crystal & space group & theory & result \\
\hline
tetragonal MnRh$_9$Ti$_2$ & P4/mmm & r²SCAN & resistivity times mean free path along worst axis 11.7 ×10⁻¹⁶ Ω m² \\
tetragonal PdRuTi$_2$ & P4/mmm & r²SCAN & resistivity times mean free path along worst axis 8.98 ×10⁻¹⁶ Ω m² \\
hexagonal PPd$_6$Sb$_2$ & P-62m & r²SCAN & resistivity times mean free path along worst axis 13.2 ×10⁻¹⁶ Ω m² \\
monoclinic B$_4$Fe$_4$Sc & P2$_1$/m & r²SCAN & resistivity times mean free path along worst axis 28.8 ×10⁻¹⁶ Ω m²; spin polarisation of current 2 % \\
hexagonal B$_3$CCo$_{12}$Fe$_4$Y$_4$ & P-6m2 & r²SCAN & resistivity times mean free path along worst axis 22.8 ×10⁻¹⁶ Ω m² \\
monoclinic C$_6$NbTa$_5$ & C2/m & r²SCAN & resistivity times mean free path along worst axis 8.95 ×10⁻¹⁶ Ω m² \\
tetragonal AgIn$_3$Ti$_2$ & P4/mmm & r²SCAN & resistivity times mean free path along worst axis 63.2 ×10⁻¹⁶ Ω m² \\
Fe2RuGe & Pmmm & r²SCAN & resistivity times mean free path along worst axis 98.8 ×10⁻¹⁶ Ω m² \\
Ca2MgAg3Sn4 & P-4m2 & r²SCAN & resistivity times mean free path along worst axis 96.3 ×10⁻¹⁶ Ω m² \\
orthorhombic Pd$_3$Pt & Cmmm & r²SCAN & resistivity times mean free path along worst axis 6.07 ×10⁻¹⁶ Ω m²; spin polarisation of current -13 % \\
orthorhombic AuIn$_3$Y$_2$ & Pmm2 & r²SCAN & resistivity times mean free path along worst axis 23.4 ×10⁻¹⁶ Ω m²; spin polarisation of current -5 % \\
trigonal Cu$_2$P$_2$Zr & P-3m1 & r²SCAN & resistivity times mean free path along worst axis 51.2 ×10⁻¹⁶ Ω m² \\
Y6Ag2S & P21/c & r²SCAN & resistivity times mean free path along worst axis 57.9 ×10⁻¹⁶ Ω m²; spin polarisation of current -29 % \\
Ba4AuSe3 & Pmmm & r2SCAN+rVV10 & resistivity times mean free path along worst axis 64.1 ×10⁻¹⁶ Ω m²; spin polarisation of current 32 % \\
orthorhombic CaNi$_5$P$_3$ & Cmcm & r²SCAN & resistivity times mean free path along worst axis 27.8 ×10⁻¹⁶ Ω m² \\
rhombohedral C$_2$TiW & R-3m & r²SCAN & resistivity times mean free path along worst axis 13.5 ×10⁻¹⁶ Ω m² \\
orthorhombic B$_{10}$Ca$_2$Fe & Pbam & r²SCAN & resistivity times mean free path along worst axis 416 ×10⁻¹⁶ Ω m² \\
orthorhombic Rh$_3$Sc$_2$Si$_3$Zr & Amm2 & r²SCAN & resistivity times mean free path along worst axis 53.1 ×10⁻¹⁶ Ω m² \\
La5Sn3O & P63/mcm & r²SCAN & resistivity times mean free path along worst axis 53.8 ×10⁻¹⁶ Ω m² \\
tetragonal Pt$_6$TaZn & P4/mmm & r²SCAN & resistivity times mean free path along worst axis 18.5 ×10⁻¹⁶ Ω m² \\
tetragonal AgSc$_5$Zn$_4$ & P4/mmm & r²SCAN & resistivity times mean free path along worst axis 15.6 ×10⁻¹⁶ Ω m² \\
orthorhombic AlPtZn & Cmcm & r²SCAN & resistivity times mean free path along worst axis 12.4 ×10⁻¹⁶ Ω m² \\
orthorhombic Ni$_3$Pd$_3$Ti$_2$ & Pmmm & r²SCAN & resistivity times mean free path along worst axis 37.0 ×10⁻¹⁶ Ω m² \\
monoclinic Ga$_3$PtSc$_3$ & C2/m & r²SCAN & resistivity times mean free path along worst axis 39.7 ×10⁻¹⁶ Ω m² \\
monoclinic As$_4$Mn & C2/m & r²SCAN & resistivity times mean free path along worst axis 39.7 ×10⁻¹⁶ Ω m² \\
tetragonal Ba$_2$Ga$_7$Pd & P-4m2 & r²SCAN & resistivity times mean free path along worst axis 29.4 ×10⁻¹⁶ Ω m² \\
hexagonal CuGeLa & P-6m2 & r²SCAN & resistivity times mean free path along worst axis 41.9 ×10⁻¹⁶ Ω m² \\
rhombohedral CaGaIrSr & R3m & r2SCAN+rVV10 & resistivity times mean free path along worst axis 22.4 ×10⁻¹⁶ Ω m² \\
orthorhombic N$_2$PtRhSr$_2$ & Pmmm & r²SCAN & resistivity times mean free path along worst axis 249 ×10⁻¹⁶ Ω m² \\
hexagonal FeMn$_2$ & P-62m & r²SCAN & resistivity times mean free path along worst axis 21.2 ×10⁻¹⁶ Ω m²; spin polarisation of current 97 % \\
ScMg2Zn6 & P6/mmm & r²SCAN & resistivity times mean free path along worst axis 13.2 ×10⁻¹⁶ Ω m² \\
tetragonal MgMoPt$_2$ & P4/mmm & r²SCAN & resistivity times mean free path along worst axis 12.6 ×10⁻¹⁶ Ω m² \\